DFT results

Compound  Space group  Functional  Result  lab value
NaBaPdH3  P63/mmc  r2SCAN  volume 16.1 Å³ per atom  -
ZrFeSi  P4/nmm  r2SCAN  Im ε_inter at ħω = 0.5 eV 40; Im ε_inter at ħω = 0.75 eV 37; Im ε_inter at ħω = 1 eV 32; Im ε_inter at ħω = 1.25 eV 26; Im ε_inter at ħω = 1.5 eV 27; Im ε_inter at ħω = 2 eV 19  -
BaZn2O3  Immm  r2SCAN  one-third of the trace of the high-frequency dielectric tensor 4.367; mean long-wavelength refractive index 2.090  -
La2Pt8Sb  Amm2  r2SCAN  bare intraband plasma frequency ħω_p 3.33 eV; minimum unscreened plasma energy over polarizations 2.62 eV; ħω of the lowest plasmon 12.08 eV; plasmonic quality factor −ε_1/ε_2 at 633 nm 0.24; solar absorptivity of the opaque material 39 %; visible light transmission (VLT) through a 10 nm film 25 %  -
LiNbO3  P21/c  r2SCAN  calculated E_g 3.84 eV  LiNbO3 (R3c): optical gap = 3.8 eV (single crystal, onset of fundamental absorption, approximate)
SrRh2Zn2B  P4/mmm  r2SCAN  wavelength of the dip in R(λ) 560 nm; reflectance R(λ_dip) 40 %  -
MgCd(AsO4)F  C2/c  r2SCAN  non-SOC r2SCAN band gap 3.32 eV  -
CoPdSn4  R-3m  r2SCAN  compression modulus 96 GPa  -